Crystal  Space group  Case  Theory  DFT-RPBE adsorption energy E_ad of molecularly adsorbed CO₂ [eV]
LaPd6Sn  P4/mmm  (114) surface  RPBE  -0.70